Calculated properties

monoclinic SnTaNbO6 (Cm) by MACE-MPA-0 (machine-learned potential) => conventional cell volume 275.9 Å³, number of formula units Z 2, volume per atom 15.33 Å³
cubic CsMoF3 (Pm-3m) by LDA (remark: doubtful) => conventional cell volume 75.62 Å³, number of formula units Z 1
V5S4 (I4/m) by r²SCAN => conventional cell volume 266.8 Å³, number of atoms in the cell 18
rhombohedral CdPbF6 (R-3) by HSE (remark: doubtful: it relaxed to a cell whose proportions differ from the given one's by over 8%) => conventional cell volume (hexagonal axes) 426.8 Å³, number of atoms in the cell 24